{"formula": "barium palladium indium germanide Ba2Pd4InGe3", "sg": "P-4m2", "xc": "DFT (r2SCAN)", "states at the Fermi level [per eV per atom]": 0.66}
{"formula": "yttrium iron germanide Y2Fe3Ge4", "sg": "Cmce", "xc": "DFT (r2SCAN)", "states at the Fermi level [per eV per atom]": 0.47}
{"formula": "PrMn7O12", "sg": "C2/m", "xc": "r²SCAN+U", "states at the Fermi level [per eV per atom]": 0.14}
{"formula": "lanthanum ruthenium antimonide LaRu2Sb2", "sg": "P4/nmm", "xc": "DFT (r2SCAN)", "states at the Fermi level [per eV per atom]": 0.60}
{"formula": "scandium platinum silicide Sc2Pt3Si5", "sg": "Cmc21", "xc": "DFT (r2SCAN)", "states at the Fermi level [per eV per atom]": 0.16}
{"formula": "palladium bismuth arsenide Pd8Bi2As", "sg": "C2/m", "xc": "DFT (r2SCAN)", "states at the Fermi level [per eV per atom]": 0.47}
{"formula": "Ni2PdPtGe2", "sg": "P4mm", "xc": "DFT (r2SCAN)", "states at the Fermi level [per eV per atom]": 0.17}
{"formula": "Hf-Ti-Mn compound HfTi3Mn4", "sg": "P4/mmm", "xc": "DFT (r2SCAN)", "states at the Fermi level [per eV per atom]": 1.22}
{"formula": "Sr-Pd-Sn compound SrPdSn", "sg": "P-62m", "xc": "DFT (r2SCAN)", "states at the Fermi level [per eV per atom]": 0.44}
{"formula": "Mn-Co compound Mn3Co", "sg": "P-1", "xc": "DFT (r2SCAN)", "states at the Fermi level [per eV per atom]": 0.55}
{"formula": "Sc-Hf-Sn compound ScHf2Sn2", "sg": "P4/mbm", "xc": "DFT (r2SCAN)", "states at the Fermi level [per eV per atom]": 0.72}
{"formula": "hafnium manganese arsenide HfMnAs", "sg": "Pnma", "xc": "DFT (r2SCAN)", "states at the Fermi level [per eV per atom]": 0.56}
{"formula": "calcium gold germanide CaAu2Ge2", "sg": "I4/mmm", "xc": "DFT (r2SCAN)", "states at the Fermi level [per eV per atom]": 0.47}
{"formula": "Zn-Ga-Al compound ZnGa4Al15", "sg": "P4/mmm", "xc": "DFT (r2SCAN)", "states at the Fermi level [per eV per atom]": 0.35}
{"formula": "calcium zinc gallium silicide Ca2Zn3Ga4Si", "sg": "P-4m2", "xc": "DFT (r2SCAN)", "states at the Fermi level [per eV per atom]": 0.20}
{"formula": "La2AgAu2", "sg": "P4/mbm", "xc": "DFT (r2SCAN)", "states at the Fermi level [per eV per atom]": 0.84}
{"formula": "Ba7Bi2AsO2", "sg": "I4/mmm", "xc": "r²SCAN+rVV10", "states at the Fermi level [per eV per atom]": 0.38}
{"formula": "MnIrCuGa", "sg": "F-43m", "xc": "DFT (r2SCAN)", "states at the Fermi level [per eV per atom]": 0.31}
{"formula": "Ca-Ag compound CaAg8", "sg": "I4/mmm", "xc": "DFT (r2SCAN)", "states at the Fermi level [per eV per atom]": 0.37}
{"formula": "α-Ce3Al", "xc": "DFT (r2SCAN)", "states at the Fermi level [per eV per atom]": 1.79}
{"formula": "hafnium nickel phosphide HfNi7P2", "sg": "I4/mmm", "xc": "DFT (r2SCAN)", "states at the Fermi level [per eV per atom]": 0.40}
{"formula": "Ir-Cu-Zn compound IrCu4Zn3", "sg": "Immm", "xc": "DFT (r2SCAN)", "states at the Fermi level [per eV per atom]": 0.27}
{"formula": "Cu2HgGeTe2Se2", "sg": "C2", "xc": "r²SCAN+rVV10", "states at the Fermi level [per eV per atom]": 0.010}
{"formula": "Pd-Pt-Cu compound Pd5Pt6Cu", "sg": "Immm", "xc": "DFT (r2SCAN)", "states at the Fermi level [per eV per atom]": 1.61}
{"formula": "Ba-Sr-Pd compound Ba7SrPd3", "sg": "Cm", "xc": "r²SCAN+rVV10", "states at the Fermi level [per eV per atom]": 0.49}
{"formula": "Y-Pt-Cu compound YPt3Cu2", "sg": "P6/mmm", "xc": "DFT (r2SCAN)", "states at the Fermi level [per eV per atom]": 0.49}
{"formula": "Zr6Rh5Pt", "sg": "Immm", "xc": "DFT (r2SCAN)", "states at the Fermi level [per eV per atom]": 0.80}
{"formula": "L12 Ni3Ge", "sg": "Pm-3m", "xc": "DFT (r2SCAN)", "states at the Fermi level [per eV per atom]": 0.53}
{"formula": "calcium bismuth arsenide Ca2BiAs2", "sg": "P4/mbm", "xc": "r²SCAN+rVV10", "states at the Fermi level [per eV per atom]": 0.29}
{"formula": "Ba3Pt2As4", "sg": "C2/m", "xc": "r²SCAN+rVV10", "states at the Fermi level [per eV per atom]": 0.37}
{"formula": "barium calcium copper germanide BaCaCuGe3", "sg": "Fmmm", "xc": "DFT (r2SCAN)", "states at the Fermi level [per eV per atom]": 0.19}
{"formula": "Mn-Pt-Ag compound MnPt5Ag2", "sg": "I4/mmm", "xc": "DFT (r2SCAN)", "states at the Fermi level [per eV per atom]": 0.60}